DFT results

| Compound | Space group | Method | Remark | Result |
|---|---|---|---|---|
| Rb₃Y₂PuO₆ | C2/m | r2SCAN | - | distance to the convex hull 11 meV/atom; E_coh per atom 5.42 eV per atom; ρ_calc 6.10 g/cm3; formation energy E_f calculated with spin–orbit coupling (SOC) -2.853 eV per atom |
| TlU₂O₆ | Imma | r2SCAN+U | - | distance to the convex hull 56 meV/atom; ρ_calc 7.29 g/cm3 |
| Cs₃Pr₂ErTe₆ | C2/m | r2SCAN+rVV10 | 4f levels left out | distance to the convex hull 5 meV/atom; ρ_calc 5.51 g/cm3; formation energy E_f calculated with spin–orbit coupling (SOC) -1.655 eV per atom |
| LaEu₂TaO₆ | C2/m | r2SCAN | - | distance to the convex hull 58 meV/atom; E_coh per atom 6.66 eV per atom; ρ_calc 7.97 g/cm3; formation energy E_f calculated with spin–orbit coupling (SOC) -3.330 eV per atom |
| Na₂UCl₆ | P4₂/mnm | r2SCAN+U | - | distance to the convex hull 0.0 meV/atom; ρ_calc 3.19 g/cm3 |
| Tl₂SrO₄ | Pnma | r2SCAN | - | distance to the convex hull 0.0 meV/atom; E_coh per atom 3.96 eV per atom; ρ_calc 9.15 g/cm3; formation energy E_f calculated with spin–orbit coupling (SOC) -1.460 eV per atom |
| Ra₂Cu₂CmNbO₈ | P4/mmm | r2SCAN+U | - | distance to the convex hull 18 meV/atom; ρ_calc 8.93 g/cm3; net magnetisation 0.00 μB per formula unit; formation energy E_f calculated with spin–orbit coupling (SOC) -2.568 eV per atom |
| Bi4(P2S6)3 | P21/c | r2SCAN+rVV10 | - | distance to the convex hull 0.0 meV/atom; E_coh per atom 3.48 eV per atom; ρ_calc 3.98 g/cm3; formation energy E_f calculated with spin–orbit coupling (SOC) -0.329 eV per atom |